{"compound": "Cd₄BeS₅(210) slab", "space_group": "#82", "system": "S termination above Cd₄BeS₃, from the bulk band edges", "method": "HSE06 hybrid DFT", "conduction band minimum below the vacuum level [eV]": 4.1}
{"compound": "Ca₆PdSb₂", "space_group": "#189", "method": "r2SCAN+rVV10", "abs(CQ) for Sb [MHz]": 5.79, "highest Sb NQR frequency [MHz]": 1.74}
{"compound": "zinc-blende indium phosphide", "system": "In-site vacancy, in the growth that favours it most", "method": "r2SCAN+rVV10 with HSE06 band edges", "remark": "further charges may be stable", "defect formation energy ΔHD,q (q = +1, EF = EV) [eV]": 2.00, "defect formation energy ΔHD,q (q = 0, EF = EV) [eV]": 3.12, "defect formation energy ΔHD,q (q = -1, EF = EV) [eV]": 4.38, "defect formation energy ΔHD,q (q = -3, EF = EV) [eV]": 6.10}
{"compound": "amorphous AlLaON (39.8 at.% Al, 4.9 at.% La, 31.5 at.% O and 23.8 at.% N)", "method": "r2SCAN+rVV10", "remark": "a learned potential made the glass", "average Al Born effective charge Z* [e]": 2.62, "average La Born effective charge Z* [e]": 3.96, "average N Born effective charge Z* [e]": -2.40, "average O Born effective charge Z* [e]": -2.12}